HfO6TaZr in P3m1, #156 by MACE-MPA-0 (machine-learned potential) => unit cell volume (Z = 1) 98.05 Å³
NiO8Sr4Ta in Cmcm, #63 by r2SCAN+U => volume of the conventional unit cell 771.7 Å³, number of formula units Z 4, volume per atom 13.78 Å³
Pb2SeTe in Imma by PET-OMAD-S (machine-learned potential) => unit cell volume 991.3 Å³, number of atoms in the cell 32
Be4C2NSc in R3m, #160 by DFT (r2SCAN) => cell volume (hexagonal axes) 190.6 Å³, number of formula units Z 3
CoSn-type PbRh by DFT (r2SCAN) => volume of the conventional unit cell (6 atoms) 126.5 Å³
SrThP2 in P63/mmc by DFT (r2SCAN) => cell volume V (8 atoms) 221.9 Å³, volume per atom 27.74 Å³
Pd2TaZn in P4/mmm, #123 by hybrid DFT (HSE06) => conventional cell volume (4 atoms) 60.28 Å³
GeLiO3Rb in P21, #4 by DFT (r2SCAN) => cell volume (12 atoms) 184.8 Å³
AgPdY2 in Fm-3m, #225 by AM05 => unit-cell volume (Z = 4) 350.9 Å³
BHfIr6Zr in F-43m, #216 by MACE-MPA-0 (machine-learned potential) => unit-cell volume (Z = 4) 531.6 Å³
NiAs2 in C2/c by PET-OMAD-S (machine-learned potential) => unit cell volume 205.0 Å³, number of formula units Z 4
CeFTe in P63/mmc, #194 by SevenNet-l3i5 (machine-learned potential) => volume of the conventional unit cell (6 atoms) 136.1 Å³